PBE gives CrPtRb4Se4 [P21, no. 4] a volume of the conventional unit cell (Z = 2) of 636.8 Å³ and a volume per atom of 31.84 Å³.

r2SCAN gives Zr5Bi3 [P63/mcm] a volume of the conventional unit cell (Z = 2) of 383.0 Å³.

MACE-MPA-0 (machine-learned potential) predicts that C40 VSi2 [P6422] has a unit cell volume (9 atoms) of 113.6 Å³.

PBEsol gives ZnMgO2 [P3m1, no. 156] a unit cell volume of 47.42 Å³ and a number of formula units Z of 1.

r2SCAN gives MnMo2Y [I4/mmm, no. 139] a volume of the unit cell (Z = 4) of 298.2 Å³.

r2SCAN gives Al2Cu4Y [Cmmm, no. 65] a unit cell volume of 220.1 Å³, a number of formula units Z of 2 and a volume per atom of 15.72 Å³.

r2SCAN gives Pb3S2Se [P63/mmc, no. 194] a unit cell volume of 402.2 Å³ and a number of atoms in the cell of 12.

r2SCAN gives Sn4Fe6ScGe2 [P6/mmm, no. 191] a conventional cell volume of 206.4 Å³ and a number of formula units Z of 1.

HSEsol gives rhombohedral SbI3 [R-3, no. 148] a unit cell volume (hexagonal axes) of 1000 Å³ and a number of formula units Z of 6.

MACE-MPA-0 (machine-learned potential) gives GeZrO4 [P21/c] a cell volume of 137.2 Å³ and a number of formula units Z of 2.

r2SCAN gives Sr2PdSn8 [P4/mmm] a cell volume V (11 atoms) of 295.9 Å³ and a volume per atom of 26.90 Å³.

r2SCAN predicts that IrSiO4 [P1] has a cell volume V of 840.2 Å³ and a number of atoms in the cell of 72.

HSE06 predicts that Al8Mg8AsO8N7 [P1, no. 1] has a volume of the unit cell (32 atoms) of 373.4 Å³.

r2SCAN predicts that TlCrS2 [R3m] has a unit-cell volume (hexagonal axes) of 248.8 Å³ and a number of atoms in the cell of 12.

r2SCAN predicts that CuZr2 [C2/m] has a cell volume (Z = 4) of 233.8 Å³.

rVV10 gives antifluorite K2Se a volume of the conventional unit cell of 450.8 Å³, a number of atoms in the cell of 12 and a volume per atom of 37.57 Å³.